First-principles data

Q: What does r²SCAN give for CrF4In in #123?
A: The conventional cell volume (6 atoms) is 92.82 Å³.

Task: estimate the HISS result for Mo5Ti in #65.
Answer: unit cell volume 183.4 Å³ and number of atoms in the cell 12